First-principles data

HSE06 run on TlFeI3 [Pnma, no. 62] finished: computed E_gap = 2.80 eV
B1WC run on NaKIn2O2 [Cm, no. 8] finished: computed E_gap = 0.78 eV
DD-PBE0 run on BaLuTe2H [P4/mmm, no. 123], with the lattice vectors of BaLuTe2F finished: computed E_gap = 1.59 eV
r²SCAN run on ZrAg3In [Cmcm, no. 63] finished: computed E_gap = 0.00 eV
WC run on Ga2PAs [P21/m] finished: computed E_gap = 0.35 eV [expt.: GaP0.5As0.5 (alloy, F-43m): band gap 2.05 eV]
HSE06 run on KTlBeCl4 [P2_1/m, no. 11] finished: computed E_gap = 5.80 eV
r²SCAN+D3(BJ) run on antiperovskite Sr3SnO (remark: doubtful: the gap is so narrow that the bands may be crossed or inverted) finished: computed E_gap = 0.09 eV
HSE06 run on Sb4O4(SO4)(OH)2 [Pca2_1, no. 29] finished: computed E_gap = 4.65 eV